We ran r2SCAN on MgCu4P2 in P4_2/mnm, tetragonal (under biaxial strain of -1.6% in the (001) plane) (remark: without LO-TO splitting) and found that its ω_max(Γ) is 377 cm⁻¹.
We ran r2SCAN on LiTl2FeF6 (331) in Fm-3m, cubic and found that its γ_surf is 0.33 J/m^2.